Simulation summary

Q: What does r2SCAN+rVV10 give for SrAsH (R3m) (+1.5% biaxial strain in the (0001) plane)?
A: The V/N is 22 Å³ per atom.

Q: What does DFT (r2SCAN) give for Sc₂Ni₄GaSi₃ (P-4m2)?
A: The ⟨V_Bader⟩(Sc) is 11.0 Å³, the ⟨V_Bader⟩(Ni) is 14.8 Å³, the ⟨V_Bader⟩(Ga) is 13.6 Å³ and the ⟨V_Bader⟩(Si) is 14.8 Å³.

Task: estimate the rMS-RPBEl result for In₇N₃Sb₂As₂ (P1) (remark: doubtful: it includes the strain energy of another functional's geometry).
Answer: heat of formation 0.2 eV atom⁻¹

Q: What does DFT (r2SCAN) give for Cu3Si2 (R-3m)?
A: The compression modulus is 141 GPa.

Q: What does PBEsol+DMFT give for Cr2Fe5Pd3 (P2/m)?
A: The largest local d moment surviving at long times in the paramagnet is 2.886 Bohr magnetons and the largest instantaneous d-electron local moment is 3.392 Bohr magnetons.

Q: What does hybrid DFT (HSE06) give for CaPb₄Te₅ (I4/m)?
A: The V/N is 34 Å³ per atom.

Q: What does DFT (r2SCAN) give for CaAu₄Bi₂ (R-3m)?
A: The V/N is 24 Å³ per atom.

Q: What does DFT (r2SCAN) give for Ni2RhCu (I4/mmm)?
A: The occupation n_3d per Ni atom is 8.8, the band center ε_3d − E_F of occupied Ni states is -2.07 eV, the occupation n_4d per Rh atom is 8.4, the band center ε_4d − E_F of occupied Rh states is -2.99 eV, the occupation n_3d per Cu atom is 9.7 and the band center ε_3d − E_F of occupied Cu states is -3.04 eV.